[r2SCAN+rVV10] TiSe3 (P2_1/m, No. 11): energy above the ground-state hull = 11 meV per atom, cohesive energy per atom = 4.22 eV atom⁻¹, density ρ = 5.44 g/cm³
[r2SCAN with HSE06 band edges] tetragonal MgF2, substitutional Zn on the Mg site: (0/+) level relative to the valence band maximum = 2.15 eV, (0/+) level's depth below the conduction band minimum = 7.32 eV, (2-/0) level relative to the valence band maximum = 9.21 eV
[r2SCAN with HSE06 band edges] GaAlO3 (R32), Mg on Ga's site (remark: further charges may be stable): no-phonon line energy for electron trapping by the defect in charge state 0 = 4.69 eV, relaxation energy E_rel (electron capture, initial charge 0) = 1.40 eV, ⟨ħω⟩ (e⁻ capture, initial q = 0) = 68 meV, lower limit of the Huang-Rhys parameter for electron capture at q = 0 = 20.6, classical NMP barrier (e⁻ capture, initial charge state 0) = 1.95 eV, photoluminescence peak energy for radiative recombination of a conduction-band electron with the defect in charge state 0 = 3.30 eV
[r2SCAN+rVV10] amorphous As26Se41S33 (remark: a learned potential made the glass): harmonic phonon specific heat at 100 K = 0.254 J/(g K), harmonic phonon specific heat at 150 K = 0.310 J/(g K), harmonic phonon specific heat at 200 K = 0.341 J/(g K), harmonic phonon specific heat at 250 K = 0.359 J/(g K), harmonic phonon specific heat at 300 K = 0.370 J/(g K), harmonic phonon specific heat at 400 K = 0.382 J/(g K)
[hybrid DFT (HSE06)] VO2 (P-1, No. 2): maximum magnitude of the atomic-sphere moment μ(V) = 1.45 μ_B
[r2SCAN+rVV10] MoSe3 (Cmcm): atomic volume = 24.2 A^3/atom
[DFT (PBEsol)] LaMn4Al8 (I4/mmm, No. 139), neutral Al antisite on the Mn site, 26-atom supercell, referenced to the pure elements (remark: not the ground state): formation enthalpy = -0.13 eV
[r2SCAN with HSE06 band edges] KNaS (Pnma, No. 62), interstitial K: (0/+) level relative to the valence band maximum = 3.54 eV, (0/+) level's depth below the conduction band minimum = 0.07 eV